We ran r²SCAN+rVV10 on InRbBr₂ in P4/nmm and found that its magnetic moment is 0.00 μB/formula unit.

When Pb₄Mn in Im-3m is calculated with LDA (remark: another spin order may be lower), the magnetic moment per formula unit is 3.57 μB.

When Ca2WC2 in Pnma is calculated with r²SCAN, the total spin moment is 0.00 μB/formula unit.

When PdFeZr₂ in P4/mmm is calculated with r²SCAN (remark: other calculations of this phase find no net moment), the net moment per formula unit is 0.91 μB.

We ran r²SCAN on Co₂As in P4/nmm (remark: other calculations of this phase find no net moment) and found that its magnetic moment is 1.27 μB/formula unit.

We ran r²SCAN on In₃Ti in I4/mmm and found that its total spin moment per formula unit is 0.00 μB.

We ran r²SCAN+rVV10 on Th₂CaN₃F in Cmcm and found that its net moment m per formula unit is 0.00 Bohr magnetons.

When RhCuF₆ in P-3 is calculated with HSE06 (remark: doubtful; another spin order may be lower), the magnetic moment is 0.67 μB/formula unit.